Simulation summary

[LDA] monoclinic In2Ga5P4As3 [Cm, No. 8], neutral V_Ga (site 4 of 5), 28-atom cell, chemical potentials of the pure elements (remark: doubtful: it includes the strain energy of another functional's geometry): energy of formation = 4.04 eV